Within DFT-r2SCAN, tetragonal La$_2$TiPd$_4$Sb$_3$ (P$\bar{4}$m2) is found to have a La magnetic moment of 0.04 Bohr magnetons and a Ti magnetic moment of 0.80 Bohr magnetons.